| formula | case | method | transition level above valence band (+1/0) [eV] | transition level below conduction band (+1/0) [eV] |
|---|---|---|---|---|
| cinnabar mercuric telluride | interstitial hydrogen | HSE06 | 0.95 | 0.00 |